formula; space group; functional; result
Ti4FeN2; Cmcm; r²SCAN; "volume of the conventional unit cell 326.8 Å³; number of formula units Z 4; volume per atom 11.67 Å³"
Zr2Ag4Zn3; Fmmm; r²SCAN; "volume of the conventional unit cell (36 atoms) 608.9 Å³; volume per atom 16.91 Å³"
Al2S3; R-3; MACE-MPA-0 (machine-learned potential); "volume of the conventional unit cell (hexagonal axes) 542.3 Å³; number of atoms in the cell 30"
CsScO2; Cmce; r²SCAN; "volume of the conventional unit cell (Z = 8) 710.1 Å³; volume per atom 22.19 Å³"